DFT results

Cd<sub>3</sub>Hg<sub>2</sub>Te<sub>5</sub> (space group R3m, No. 160) / Stillinger-Weber (force field) / cell volume (hexagonal axes): 1016 Å³ / number of formula units Z: 3
CoNi<sub>2</sub>TeO<sub>6</sub> (space group R-3, No. 148) / DFT (r2SCAN) / cell volume (hexagonal axes, Z = 6): 626.4 Å³
NiZrF6 (space group R-3) / SevenNet-l3i5 (machine-learned potential) (remark: doubtful) / cell volume (hexagonal axes): 401.9 Å³ / number of formula units Z: 3
SnIr<sub>2</sub> (space group Pnma, No. 62) / DFT (r2SCAN) / cell volume (12 atoms): 192.5 Å³
Ta<sub>8</sub>Si (space group I4/mmm, No. 139) / r²SCAN+SOC / cell volume: 315.1 Å³ / number of atoms in the cell: 18 / volume per atom: 17.51 Å³
CsRbSi2H4 (space group P1) / DFT (r2SCAN) / cell volume (8 atoms): 203.7 Å³ / volume per atom: 25.47 Å³
PdRuHf<sub>2</sub> (space group Fm-3m, No. 225) / r²SCAN-L / cell volume (Z = 4): 281.6 Å³
TiNi2Sn (space group Fm-3m) / DFT (LDA) / cell volume (16 atoms): 213.0 Å³